compound, space group, theory, superconducting temperature at other mu star (0.10) [K], superconducting temperature at other mu star (0.16) [K]
CrB-type SrGe, -, r2SCAN, 0.00, 0.00
delta-WC, -, PBEsol with spin–orbit coupling, 0.00, 0.00
pyrite-type CuTe2, -, PBEsol with spin–orbit coupling, 1.2, 0.33
Sr2PdAu3Al4, P-4m2, PBEsol with spin–orbit coupling, 1.1, 0.33